Calculated properties

compound  space group  system  method  remark  result  measured
RhMn  #221  -  PBEsol  -  elastic stiffness constant C12 164.2 GPa; elastic stiffness constant C44 124.7 GPa; highest spin magnetic moment among all atomic sites 3.312 Bohr magnetons; Poisson's ratio νH in the Hill approximation 0.301; polycrystalline longitudinal sound velocity 5.846 km s⁻¹; transverse acoustic velocity vT in polycrystalline form 3.122 km s⁻¹  RhMn (tetragonal CuAu (L1_0) type, P4/mmm): ordered moment = 2.3 μB (for Mn, 77 K, neutron diffraction)
MgMnRh₂  #225  same cell size and shape as MgTaRh₂  PBEsol  -  elastic stiffness constant C12 82.66 GPa; elastic stiffness constant C44 74.84 GPa; highest spin magnetic moment among all atomic sites 3.531 Bohr magnetons; Poisson's ratio νH in the Hill approximation 0.286; polycrystalline longitudinal sound velocity 4.640 km s⁻¹; transverse acoustic velocity vT in polycrystalline form 2.541 km s⁻¹  -
CrFe₂Al  #216  -  PBEsol  doubtful  elastic stiffness constant C12 152.4 GPa; elastic stiffness constant C44 155.2 GPa; highest spin magnetic moment among all atomic sites 2.140 Bohr magnetons; Poisson's ratio νH in the Hill approximation 0.292; polycrystalline longitudinal sound velocity 6.458 km s⁻¹; transverse acoustic velocity vT in polycrystalline form 3.500 km s⁻¹  -
MoCuAl₂  #123  -  PBEsol  -  elastic stiffness constant C12 135.8 GPa; elastic stiffness constant C13 127.6 GPa; elastic stiffness constant C33 235.4 GPa; elastic stiffness constant C44 115.2 GPa; highest spin magnetic moment among all atomic sites 0.161 Bohr magnetons; Poisson's ratio νH in the Hill approximation 0.287  -